DFT results

1. P21/c XeF3(010) on Pmn21 Te2SO7(010): r2SCAN+rVV10 with HSE06 band edges valence offset (film less substrate) -0.145 eV, conduction offset (film less substrate) -0.739 eV
2. TaPd₆Ag (P4/mmm, #123): DFT (r2SCAN) volume 15.3 Å³/atom
3. Y2Ti2O5Se2 (I4/mmm): DFT (r2SCAN) bulk modulus 78 GPa
4. Ac3Be2CrO8 (P-3m1): r2SCAN+U mean electron effective mass 9.30 m_e
5. BOF (Pca2₁, #29): DFT (r2SCAN) volume 9.6 Å³/atom
6. Ba₂TiSi₂O₈ (P4bm, #100): hybrid DFT (HSE06) computed least direct gap 5.93 eV, computed band gap with spin-orbit coupling 5.85 eV
7. BaRh₂Si₂ (I4/mmm, #139): DFT (r2SCAN) (remark: metallic, and in good metals electrons carry most of the heat) bulk over shear modulus 1.49, longitudinal sound speed 4.75 km/s, transverse sound speed 2.83 km/s, mean sound speed 3.13 km/s, Debye temperature 340 K, minimum lattice thermal conductivity 0.77 W/(m K)
8. Mg₁₄CoMnO₁₆ (Pmmm, #47): r2SCAN+U hole mass (along a) 1.1 m_e, hole mass (along c) 4.2 m_e
9. NdSF (P4/nmm, #129), vacant S site (Va_S), optimal growth conditions for forming the defect: r2SCAN with HSE06 band edges (remark: further charges may be stable) formation energy with Fermi level in mid gap -1.04 eV
10. MnNi₅Te (P4/mmm, #123): DFT (r2SCAN) permittivity at 633 nm (ε1) -11, permittivity at 633 nm (ε2) 23
11. NbRuSb half-Heusler, (111) surface plane, Sb termination above Ru, from the bulk band edges: hybrid DFT (HSE06) surface electron affinity 4.08 eV
12. Ca6Sb2PS (P21/c): r2SCAN+rVV10 field gradient Vzz (Sb) -6.22 ×10²¹ V/m², field gradient's asymmetry (Sb) 0.52, quadrupole coupling size (Sb) 81.7 MHz, highest NQR line (Sb) 23.4 MHz, field gradient Vzz (P) -2.27 ×10²¹ V/m², field gradient's asymmetry (P) 0.81
13. Mg₂Hg₂STe₃ (R3m, #160): MACE-MPA-0 (machine-learned potential) lowest optical phonon at the zone centre (negative if imaginary) 20.74 cm⁻¹
14. Ag₄AuBi (Pmma, #51): DFT (r2SCAN) interband ε2 (3 eV) 7.3, interband ε2 (5 eV) 4.0
15. LaCu4Sb3 (P4/mmm): DFT (r2SCAN) unscreened plasma energy of free electrons 2.95 eV, least unscreened plasma energy over polarisations 2.86 eV, lowest plasmon 13.76 eV, sunlight absorbed by an opaque piece 45 %, daylight through a 10 nm film 20 %, width of hyperbolic range 0.00 eV
16. LiMg₂FeTe₄ (I4̄2m, #121): DFT (r2SCAN) largest atomic moment 3.66 μB, magnetisation 0.00 T, lead of parallel spins over the best other order -37 meV per magnetic atom